Q: What does DFT (r2SCAN) give for Li2AcBSe4 (I-42m)?
A: The volume of the unit cell (Z = 2) is 350.3 Å³ and the volume per atom is 21.89 Å³.

Q: What does hybrid DFT (HSE06) give for cubic Na6OTe2 (Fm-3m, cubic)?
A: The volume of the unit cell is 900.3 Å³ and the number of atoms in the cell is 36.

Q: What does PET-OMat-S (machine-learned potential) give for L12 FePd3?
A: The volume of the unit cell (Z = 1) is 58.76 Å³ and the volume per atom is 14.69 Å³.

Task: estimate the hybrid DFT (HSE06) result for ZnAl4P4S (P3m1).
Answer: volume of the unit cell (20 atoms) 409.2 Å³

Q: What does DFT (r2SCAN) give for double perovskite Cl6Cs2InNa?
A: The volume of the unit cell (40 atoms) is 1182 Å³ and the volume per atom is 29.56 Å³.

Q: What does DFT (PBEsol) give for cubic F6MoTl (Fm-3m, cubic)?
A: The volume of the unit cell (Z = 4) is 803.8 Å³ and the volume per atom is 25.12 Å³.

Q: What does DFT (PBE) give for Cs2SrMgBi2 (Pccm)?
A: The volume of the unit cell (Z = 2) is 545.2 Å³ and the volume per atom is 45.43 Å³.

Q: What does DFT (PBEsol) give for trigonal IKPtS6 (P-31m, trigonal)?
A: The volume of the unit cell (18 atoms) is 491.9 Å³.

Task: estimate the DFT (r2SCAN) result for orthorhombic S2Te3Y2 (Cmcm, orthorhombic).
Answer: volume of the unit cell (28 atoms) 741.2 Å³

Task: estimate the DFT (r2SCAN) result for hexagonal C4MoRe4W (P-6m2, hexagonal).
Answer: volume of the unit cell 110.6 Å³ and number of formula units Z 1

Q: What does r2SCAN+U give for triclinic O13V7 (P1, triclinic)?
A: The volume of the unit cell (Z = 2) is 403.2 Å³ and the volume per atom is 10.08 Å³.

Q: What does r2SCAN+rVV10 give for orthorhombic KLa4Te5 (Immm, orthorhombic)?
A: The volume of the unit cell (Z = 2) is 696.0 Å³.

Task: estimate the EAM (force field) result for hexagonal close-packed Ru.
Answer: volume of the unit cell 27.16 Å³, number of atoms in the cell 2 and volume per atom 13.58 Å³

Task: estimate the DFT (r2SCAN) result for tetragonal AuBa2In12 (P4/nbm, tetragonal).
Answer: volume of the unit cell (30 atoms) 851.4 Å³

Q: What does DFT (PBEsol) give for CuZn2As2O8 (P-1)?
A: The volume of the unit cell (Z = 1) is 156.5 Å³.

Task: estimate the hybrid DFT (HSE06) result for B2 AlIr.
Answer: volume of the unit cell 26.54 Å³, number of atoms in the cell 2 and volume per atom 13.27 Å³